Compound & Space group & Method & Molar heat capacity C$_p$ at 300 K using a machine-learning force field [J/(mol K)] \\
\hline
CoAs & Pnma & a learned potential, quasi-harmonic to first order, at constant pressure, on a structure that the potential relaxed and DFT didn't & 47.0 \\